Simulation summary

[DFT-r2SCAN] Pt2IrMo (Pmm2, orthorhombic): enthalpy of formation = -0.25 eV/atom